Computed values

Calculations on Ta5Ru6In (P2/m) with r2SCAN yield a unit cell volume (Z = 1) of 189.7 Å³.
With r2SCAN, we obtain for FeNbHfSi₂ (No. 12) a volume of the unit cell of 298.8 Å³, a number of formula units Z of 4 and a volume per atom of 14.94 Å³.